Computed values

| compound | symmetry | functional | avg. Bader charge (Ba) [e] | avg. Bader charge (Mg) [e] |
|---|---|---|---|---|
| trigonal Mg2Ba3 | P-3m1, trigonal | r2SCAN | 0.84 | -1.26 |